RaSrSTe (R3m) by PET-MAD-S 1.6 (machine-learned potential) => bulk modulus 39 GPa
In3AlSbAs3 (Amm2) by PET-OMAD-S (machine-learned potential) => bulk modulus 53 GPa
Sr2AuZn4Ga3 (P-4m2) by r2SCAN => bulk modulus 62 GPa
GaVO4 (P-1) by r2SCAN => bulk modulus 166 GPa
K2MnCr2S6 (C2/m) by r2SCAN => bulk modulus 49 GPa
NbCrB (Pnma) by r2SCAN => bulk modulus 273 GPa
La2Zn2Sn (Immm) by PET-OMat-S (machine-learned potential) => bulk modulus 53 GPa
C12H12Cu3N8 (P-1) by r2SCAN+rVV10 => bulk modulus 23 GPa